CaPd6Bi4 (P-6m2) | r2SCAN | shortest Pd–Bi distance 2.69 Å | shortest Ca–Bi distance 3.35 Å